Computed values

Calculations on InVO$_{4}$(112)/TlI(010) with r2SCAN+rVV10 yield an ideal work of separation of 0.544 J/m2, a smallest cross-interface atomic separation of 2.55 Å and an interfacial dipole of 1.62 eV.
With r2SCAN and r2SCAN+rVV10, we obtain for cinnabar (HgS) (P3221) (remark: signs depend on the cell's orientation) a r$_{11}$^el of 1.75 pm/V and a r$_{41}$^el of 0.00 pm/V.